According to GGA-PBEsol, Y3GaSe4S2 (P1) (+2.4% biaxial strain in the (001) plane) has an energy relative to the unstrained cell of 8.128 meV/atom and a mean in-plane stress, positive in tension of 2.291 GPa.
At the r2SCAN+rVV10 level, BaGe$_{2}$P$_{2}$ (P4$_{2}$mc) shows a density of 4.63 g/cm³, an energy above competing phases of -21 meV/atom and a cohesive energy of 4.13 eV/atom. In the lab, BaGe2P2 (P42mc) shows a density of 4.6 g/cm³ (single crystal, measured density).
At the r²SCAN level, CrNi$_{2}$Ru (Pmmn) shows a largest spin moment within a sphere of 2.34 μB.
At the r2SCAN+U+rVV10 shifted to the HSE06 gap level, CsFeCrCl6 (C2) shows a computed onset above band gap of 0.02 eV, an onset of direct absorption at 10 per μm of 4.30 eV, a direct absorption at 589 nm of 0.00 per μm and an efficiency of an ideal solar cell 0.5 μm thick by direct absorption of 3.2 %.
At the r²SCAN level, La$_{2}$Rh$_{4}$IrB$_{4}$ (Fmmm) shows a quadrupole coupling size (B) of 0.638 MHz and a highest NQR line (B) of 0.362 MHz.
At the DD-RSH-CAM level, interstitial W in wurtzite GaN (P63mc) (remark: further charges may be stable) shows a zero phonon line (hole capture at charge +2) of 1.84 eV and an emission width at 300 K (hole capture at charge +2) of 0.57 eV.
According to GGA-PBEsol, Cu substituting for Mg in RbMgCl3 (Pm-3m) (1 in 7) has a net spin moment of the cell of 1 μB and a largest spin moment on one atom of 0.531 μB.
According to r²SCAN, TiBi(10$\bar{1}$1) (P6$_{3}$/mmc) (half a layer of Ti termination above Bi) has a tensile surface stress averaged over directions of -0.3 N/m.